Calculated properties

r2SCAN, of the electrons alone, at long wavelengths gives Li2Si4O9 in R-3 a birefringence magnitude of 0.028 and a n of 1.471.

r2SCAN, of the electrons alone, at long wavelengths predicts that HgZnSiTe4 in I-4 has a birefringence magnitude of 0.061 and a n of 3.161.

r2SCAN, of the electrons alone, at long wavelengths predicts that KSbTe2 in P63/mmc has a birefringence magnitude of 1.400 and a n of 3.433.

r2SCAN, of the electrons alone, at long wavelengths gives Zn2PoO3Cl2 in P2_1/m a birefringence magnitude of 0.157 and a n of 2.027.